Computed values

r2SCAN+U+rVV10 run on Cs2NiO2 [I4/mmm] finished: vibrational free energy (50 K) = 36 meV/atom, vibrational free energy (100 K) = 29 meV/atom, vibrational free energy (200 K) = 3 meV/atom, vibrational free energy (298 K) = -33 meV/atom, vibrational free energy (600 K) = -186 meV/atom, vibrational free energy (1000 K) = -445 meV/atom
r2SCAN run on MoMn2P12 [C2/c] finished: vibrational free energy (50 K) = 61 meV/atom, vibrational free energy (100 K) = 61 meV/atom, vibrational free energy (200 K) = 54 meV/atom, vibrational free energy (298 K) = 40 meV/atom, vibrational free energy (600 K) = -41 meV/atom, vibrational free energy (1000 K) = -206 meV/atom
r2SCAN run on LaMoN3 [R3c] finished: vibrational free energy (50 K) = 66 meV/atom, vibrational free energy (100 K) = 64 meV/atom, vibrational free energy (200 K) = 53 meV/atom, vibrational free energy (298 K) = 34 meV/atom, vibrational free energy (600 K) = -58 meV/atom, vibrational free energy (1000 K) = -236 meV/atom
r2SCAN run on Ti3Se [Cmcm] finished: vibrational free energy (50 K) = 39 meV/atom, vibrational free energy (100 K) = 37 meV/atom, vibrational free energy (200 K) = 24 meV/atom, vibrational free energy (298 K) = 1 meV/atom, vibrational free energy (600 K) = -112 meV/atom, vibrational free energy (1000 K) = -320 meV/atom
r2SCAN+rVV10 run on C4H12N2S2Zn [C2/c] finished: vibrational free energy (50 K) = 226 meV/atom, vibrational free energy (100 K) = 224 meV/atom, vibrational free energy (200 K) = 218 meV/atom, vibrational free energy (298 K) = 208 meV/atom, vibrational free energy (600 K) = 158 meV/atom, vibrational free energy (1000 K) = 57 meV/atom
r2SCAN+U run on GaMoF6 [R-3] finished: vibrational free energy (50 K) = 56 meV/atom, vibrational free energy (100 K) = 54 meV/atom, vibrational free energy (200 K) = 44 meV/atom, vibrational free energy (298 K) = 25 meV/atom, vibrational free energy (600 K) = -71 meV/atom, vibrational free energy (1000 K) = -254 meV/atom
r2SCAN+U run on NiAsO4 [I41md] finished: vibrational free energy (50 K) = 79 meV/atom, vibrational free energy (100 K) = 79 meV/atom, vibrational free energy (200 K) = 73 meV/atom, vibrational free energy (298 K) = 61 meV/atom, vibrational free energy (600 K) = -9 meV/atom, vibrational free energy (1000 K) = -155 meV/atom
r2SCAN run on Sc3SnS6 [R-3] finished: vibrational free energy (50 K) = 39 meV/atom, vibrational free energy (100 K) = 36 meV/atom, vibrational free energy (200 K) = 22 meV/atom, vibrational free energy (298 K) = -3 meV/atom, vibrational free energy (600 K) = -120 meV/atom, vibrational free energy (1000 K) = -335 meV/atom
r2SCAN run on SrNbF6 [R-3m] finished: vibrational free energy (50 K) = 41 meV/atom, vibrational free energy (100 K) = 36 meV/atom, vibrational free energy (200 K) = 16 meV/atom, vibrational free energy (298 K) = -13 meV/atom, vibrational free energy (600 K) = -143 meV/atom, vibrational free energy (1000 K) = -373 meV/atom
r2SCAN run on BaNd2CoS5 [I4/mcm] finished: vibrational free energy (50 K) = 31 meV/atom, vibrational free energy (100 K) = 27 meV/atom, vibrational free energy (200 K) = 7 meV/atom, vibrational free energy (298 K) = -23 meV/atom, vibrational free energy (600 K) = -160 meV/atom, vibrational free energy (1000 K) = -400 meV/atom
r2SCAN+rVV10 run on Ba6PdS5 [C2/m] finished: vibrational free energy (50 K) = 22 meV/atom, vibrational free energy (100 K) = 15 meV/atom, vibrational free energy (200 K) = -11 meV/atom, vibrational free energy (298 K) = -49 meV/atom, vibrational free energy (600 K) = -208 meV/atom, vibrational free energy (1000 K) = -480 meV/atom
r2SCAN+rVV10 run on MnPd2O6 [P-31m] finished: vibrational free energy (50 K) = 79 meV/atom, vibrational free energy (100 K) = 78 meV/atom, vibrational free energy (200 K) = 72 meV/atom, vibrational free energy (298 K) = 61 meV/atom, vibrational free energy (600 K) = -9 meV/atom, vibrational free energy (1000 K) = -155 meV/atom